Simulation summary

## Cs2TlAgF6 in Fm-3m
the Bethe-Salpeter equation (on r2SCAN's bands) results
binding energy of the lowest singlet exciton by the Bethe-Salpeter equation: 0.551 eV

## SnP2S6 in R3
the Bethe-Salpeter equation (on r2SCAN's bands) results
binding energy of the lowest singlet exciton by the Bethe-Salpeter equation: 0.384 eV
height of the lowest singlet exciton above the lowest triplet: 71.9 meV

## Hg2SnCl6 in C2/m
the Bethe-Salpeter equation (on r2SCAN's bands) results
binding energy of the lowest singlet exciton by the Bethe-Salpeter equation: 0.540 eV
height of the first bright exciton above the lowest singlet: 0.000 meV
separation of the lowest singlet from the first that isn't dark: 0.000 meV
total oscillator strength of the first bright exciton: 4.07 per nm³
best-polarised oscillator strength of the first bright exciton: 12.2 per nm³
height of the lowest singlet exciton above the lowest triplet: 436.5 meV

## K2Si2O5 in Aea2, gap: G0W0
the Bethe-Salpeter equation (on r2SCAN's bands) results
binding energy of the lowest singlet exciton by the Bethe-Salpeter equation: 1.129 eV
height of the first bright exciton above the lowest singlet: 0.000 meV
separation of the lowest singlet from the first that isn't dark: 0.000 meV
total oscillator strength of the first bright exciton: 0.36 per nm³
best-polarised oscillator strength of the first bright exciton: 1.1 per nm³
height of the lowest singlet exciton above the lowest triplet: 118.5 meV

## Cs4K2(O2)3 in Immm, gap: HSE06
the Bethe-Salpeter equation (on r2SCAN's bands) results
binding energy of the lowest singlet exciton by the Bethe-Salpeter equation: 1.329 eV
height of the first bright exciton above the lowest singlet: 0.000 meV
total oscillator strength of the first bright exciton: 0.11 per nm³
best-polarised oscillator strength of the first bright exciton: 0.3 per nm³
height of the lowest singlet exciton above the lowest triplet: 876.0 meV

## triclinic LiBr3·2H2O in P1, gap: HSE06
the Bethe-Salpeter equation (on r2SCAN's bands) results
binding energy of the lowest singlet exciton by the Bethe-Salpeter equation: 2.451 eV
height of the first bright exciton above the lowest singlet: 1571 meV
height of the lowest singlet exciton above the lowest triplet: 651.9 meV

## Na2ZnTiO4 in C2
the Bethe-Salpeter equation (on r2SCAN's bands) results
binding energy of the lowest singlet exciton by the Bethe-Salpeter equation: 1.318 eV
height of the first bright exciton above the lowest singlet: 399 meV
separation of the lowest singlet from the first that isn't dark: 0.000 meV
total oscillator strength of the first bright exciton: 0.35 per nm³
best-polarised oscillator strength of the first bright exciton: 1.0 per nm³
height of the lowest singlet exciton above the lowest triplet: 124.3 meV

## tetragonal Na3VS4 in P-421c, gap: G0W0
the Bethe-Salpeter equation (on r2SCAN's bands) results
binding energy of the lowest singlet exciton by the Bethe-Salpeter equation: 0.461 eV
height of the lowest singlet exciton above the lowest triplet: 92.0 meV